DFT-r2SCAN predicts that HgAgSr₂ (space group Amm2, no. 38) has a number of 4d electrons per silver atom in filled states of 9.9, an Ag 4d-band center vs. EF (occupied states) of -4.96 eV, a number of 5d electrons per mercury atom in filled states of 10 and a Hg 5d-band center vs. EF (occupied states) of -7.81 eV.
DFT-r2SCAN predicts that PdAu (space group Pm-3m) has a number of 4d electrons per palladium atom in filled states of 9.4, a Pd 4d-band center vs. EF (occupied states) of -1.96 eV, a number of 5d electrons per gold atom in filled states of 9.7 and an Au 5d-band center vs. EF (occupied states) of -3.67 eV.
DFT-r2SCAN predicts that SrRh2Ga9 (space group P6/mmm) has a number of 4d electrons per rhodium atom in filled states of 8.3, a Rh 4d-band center vs. EF (occupied states) of -3.78 eV, a number of 4s electrons per gallium atom in filled states of 1.1, a Ga 4s-band center vs. EF (occupied states) of -6.75 eV, a number of 4p electrons per gallium atom in filled states of 2.1 and a Ga 4p-band center vs. EF (occupied states) of -3.93 eV.
r2SCAN+rVV10 gives GeS2F12 (space group Pnnm) a number of 2p electrons per fluorine atom in filled states of 5.3 and a centre of gravity of the occupied F 2p states with respect to the top of the valence band of -3.12 eV.
DFT-r2SCAN gives FeHf₃B₇ (space group Cmcm, no. 63) a number of 5d electrons per hafnium atom in filled states of 3.0, a Hf 5d-band center vs. EF (occupied states) of -3.92 eV, a number of 3d electrons per iron atom in filled states of 6.8, a Fe 3d-band center vs. EF (occupied states) of -2.67 eV, a number of 2p electrons per boron atom in filled states of 2.5 and a B 2p-band center vs. EF (occupied states) of -5.30 eV.
DFT-r2SCAN predicts that Zn₂MgSr₂ (space group C2/c, no. 15) has a number of 3d electrons per zinc atom in filled states of 10 and a Zn 3d-band center vs. EF (occupied states) of -7.27 eV.
r2SCAN+U predicts that Magnéli phase V₅O₉ has a number of 3d electrons per vanadium atom in filled states of 3.0, a V 3d-band center vs. EF (occupied states) of -3.83 eV, a number of 2p electrons per oxygen atom in filled states of 4.9 and an O 2p-band center vs. EF (occupied states) of -5.08 eV.
DFT-r2SCAN predicts that Na₄Si₂Se₅ (space group P1̄, no. 2) has a number of 3p electrons per silicon atom in filled states of 2.4, a number of 4p electrons per selenium atom in filled states of 4.9 and a centre of gravity of the occupied Se 4p states with respect to the top of the valence band of -1.66 eV.
DFT-r2SCAN gives NbHfMg₂N₄ (space group P2/m, no. 10) a number of 5d electrons per hafnium atom in filled states of 2.1, a Hf 5d-band center vs. EF (occupied states) of -5.13 eV, a number of 4d electrons per niobium atom in filled states of 3.1, a Nb 4d-band center vs. EF (occupied states) of -4.78 eV, a number of 2p electrons per nitrogen atom in filled states of 4.4 and a N 2p-band center vs. EF (occupied states) of -4.55 eV.
DFT-r2SCAN predicts that KYP4O12 (space group P21) has a number of 2p electrons per oxygen atom in filled states of 5.0 and a centre of gravity of the occupied O 2p states with respect to the top of the valence band of -2.89 eV.
DFT-r2SCAN predicts that Zr3NiPt2ZnIn2 (space group Amm2) has a number of 4d electrons per zirconium atom in filled states of 3.1, a Zr 4d-band center vs. EF (occupied states) of -2.54 eV, a number of 3d electrons per nickel atom in filled states of 8.9, a Ni 3d-band center vs. EF (occupied states) of -1.88 eV, a number of 5d electrons per platinum atom in filled states of 8.9 and a Pt 5d-band center vs. EF (occupied states) of -4.03 eV.
DFT-r2SCAN gives Sn₃Pd₄RhSr₂ (space group P4̄m2, no. 115) a number of 5p electrons per tin atom in filled states of 2.9 and a Sn 5p-band center vs. EF (occupied states) of -2.88 eV.
DFT-r2SCAN gives YScZr2N4 (space group Imma) a number of 4d electrons per yttrium atom in filled states of 1.7, an Y 4d-band center vs. EF (occupied states) of -4.11 eV, a number of 3d electrons per scandium atom in filled states of 1.5, a Sc 3d-band center vs. EF (occupied states) of -3.74 eV, a number of 4d electrons per zirconium atom in filled states of 2.3 and a Zr 4d-band center vs. EF (occupied states) of -4.28 eV.
r2SCAN+rVV10 gives C3H12Li2N6O7S (space group C2/c) a number of 1s electrons per hydrogen atom in filled states of 0.5, a centre of gravity of the occupied H 1s states with respect to the top of the valence band of -7.13 eV, a number of 3p electrons per sulfur atom in filled states of 1.2 and a centre of gravity of the occupied S 3p states with respect to the top of the valence band of -5.89 eV.
DFT-r2SCAN gives Ba4MgAg (space group P4/mmm) a number of 5p electrons per barium atom in filled states of 6.0, a Ba 5p-band center vs. EF (occupied states) of -14.54 eV, a number of 4d electrons per silver atom in filled states of 9.9 and an Ag 4d-band center vs. EF (occupied states) of -4.74 eV.
DFT-r2SCAN predicts that ZnRhRuZr (space group Pmmm, no. 47) has a number of 4d electrons per zirconium atom in filled states of 3.0, a Zr 4d-band center vs. EF (occupied states) of -2.86 eV, a number of 4d electrons per ruthenium atom in filled states of 7.6, a Ru 4d-band center vs. EF (occupied states) of -1.96 eV, a number of 4d electrons per rhodium atom in filled states of 8.5 and a Rh 4d-band center vs. EF (occupied states) of -2.46 eV.
r2SCAN+rVV10 gives C12H8MnN2Se3Sn (space group P-1) a number of 4p electrons per selenium atom in filled states of 4.7 and a centre of gravity of the occupied Se 4p states with respect to the top of the valence band of -2.25 eV.
r2SCAN+rVV10 gives SrC4O4·3H2O (space group P-1) a number of 1s electrons per hydrogen atom in filled states of 0.4, a centre of gravity of the occupied H 1s states with respect to the top of the valence band of -7.93 eV, a number of 2p electrons per carbon atom in filled states of 2.2, a centre of gravity of the occupied C 2p states with respect to the top of the valence band of -6.14 eV, a number of 2p electrons per oxygen atom in filled states of 4.9 and a centre of gravity of the occupied O 2p states with respect to the top of the valence band of -4.55 eV.
r2SCAN+rVV10 gives Ba3Pt2Sb3 (space group Cmcm) a number of 5p electrons per barium atom in filled states of 6.0, a Ba 5p-band center vs. EF (occupied states) of -13.53 eV, a number of 5d electrons per platinum atom in filled states of 9.3, a Pt 5d-band center vs. EF (occupied states) of -2.76 eV, a number of 5s electrons per antimony atom in filled states of 1.7 and a Sb 5s-band center vs. EF (occupied states) of -9.25 eV.
r2SCAN+rVV10 gives C16H11ClOSe (space group P-1) a number of 4p electrons per selenium atom in filled states of 2.7, a centre of gravity of the occupied Se 4p states with respect to the top of the valence band of -4.46 eV, a number of 3p electrons per chlorine atom in filled states of 5.1 and a centre of gravity of the occupied Cl 3p states with respect to the top of the valence band of -3.75 eV.
DFT-r2SCAN predicts that Sn₂Ag₃La (space group C2/m, no. 12) has a number of 5s electrons per tin atom in filled states of 1.5, a Sn 5s-band center vs. EF (occupied states) of -7.53 eV, a number of 5p electrons per tin atom in filled states of 3.1 and a Sn 5p-band center vs. EF (occupied states) of -2.55 eV.
DFT-r2SCAN predicts that GaGeV₈S₁₆ (space group P4̄m2, no. 115) has a number of 4s electrons per gallium atom in filled states of 1.0, a centre of gravity of the occupied Ga 4s states with respect to the top of the valence band of -8.61 eV, a number of 4p electrons per gallium atom in filled states of 1.7, a number of 4s electrons per germanium atom in filled states of 1.3, a centre of gravity of the occupied Ge 4s states with respect to the top of the valence band of -11.07 eV and a number of 4p electrons per germanium atom in filled states of 2.1.
r2SCAN+rVV10 predicts that K6SBr2Cl2 (space group C2/m) has a number of 3p electrons per chlorine atom in filled states of 5.8 and a centre of gravity of the occupied Cl 3p states with respect to the top of the valence band of -3.12 eV.
r2SCAN+rVV10 predicts that HfAgCsCl₆ (space group P3̄1c, no. 163) has a number of 5p electrons per cesium atom in filled states of 6.0, a centre of gravity of the occupied Cs 5p states with respect to the top of the valence band of -7.03 eV, a number of 4d electrons per silver atom in filled states of 9.9, a centre of gravity of the occupied Ag 4d states with respect to the top of the valence band of -1.36 eV, a number of 5d electrons per hafnium atom in filled states of 2.4 and a number of 3p electrons per chlorine atom in filled states of 5.5.
DFT-r2SCAN predicts that GaNi₁₂Zr₃ (space group P4/mmm, no. 123) has a number of 4p electrons per gallium atom in filled states of 2.6 and a Ga 4p-band center vs. EF (occupied states) of -4.26 eV.
DFT-r2SCAN gives SnZnNi₄ (space group C2/m, no. 12) a number of 3d electrons per nickel atom in filled states of 9.0, a Ni 3d-band center vs. EF (occupied states) of -1.69 eV, a number of 3d electrons per zinc atom in filled states of 9.9, a Zn 3d-band center vs. EF (occupied states) of -7.54 eV, a number of 5s electrons per tin atom in filled states of 1.5 and a Sn 5s-band center vs. EF (occupied states) of -8.77 eV.
DFT-r2SCAN gives BaZnGa (space group P-6m2) a number of 5p electrons per barium atom in filled states of 6.0, a Ba 5p-band center vs. EF (occupied states) of -13.71 eV, a number of 3d electrons per zinc atom in filled states of 10, a Zn 3d-band center vs. EF (occupied states) of -7.18 eV, a number of 4s electrons per gallium atom in filled states of 1.7 and a Ga 4s-band center vs. EF (occupied states) of -5.79 eV.
DFT-r2SCAN gives Sn₂PtY (space group Cmcm, no. 63) a number of 4d electrons per yttrium atom in filled states of 2.0, an Y 4d-band center vs. EF (occupied states) of -2.42 eV, a number of 5d electrons per platinum atom in filled states of 9.1, a Pt 5d-band center vs. EF (occupied states) of -3.97 eV, a number of 5s electrons per tin atom in filled states of 1.3 and a Sn 5s-band center vs. EF (occupied states) of -8.27 eV.
DFT-r2SCAN predicts that ScMgRh2Ga2 (space group P-3m1) has a number of 3d electrons per scandium atom in filled states of 1.9, a Sc 3d-band center vs. EF (occupied states) of -2.16 eV, a number of 4d electrons per rhodium atom in filled states of 8.5, a Rh 4d-band center vs. EF (occupied states) of -2.68 eV, a number of 4s electrons per gallium atom in filled states of 1.3 and a Ga 4s-band center vs. EF (occupied states) of -7.13 eV.
DFT-r2SCAN predicts that Sc3Hf2TiN6 (space group C2/m) has a number of 3d electrons per scandium atom in filled states of 1.5, a Sc 3d-band center vs. EF (occupied states) of -4.15 eV, a number of 5d electrons per hafnium atom in filled states of 2.2, a Hf 5d-band center vs. EF (occupied states) of -4.92 eV, a number of 3d electrons per titanium atom in filled states of 2.4 and a Ti 3d-band center vs. EF (occupied states) of -3.46 eV.
DFT-r2SCAN predicts that Zn₂Cu₃Pt₃ (space group Pmmm, no. 47) has a number of 5d electrons per platinum atom in filled states of 9.3, a Pt 5d-band center vs. EF (occupied states) of -3.22 eV, a number of 3d electrons per copper atom in filled states of 9.8, a Cu 3d-band center vs. EF (occupied states) of -2.63 eV, a number of 3d electrons per zinc atom in filled states of 10 and a Zn 3d-band center vs. EF (occupied states) of -7.29 eV.
r2SCAN+rVV10 predicts that BaCuMnTe3 (space group Cmcm) has a number of 5s electrons per tellurium atom in filled states of 1.9, a Te 5s-band center vs. EF (occupied states) of -11.05 eV, a number of 5p electrons per tellurium atom in filled states of 4.9 and a Te 5p-band center vs. EF (occupied states) of -2.64 eV.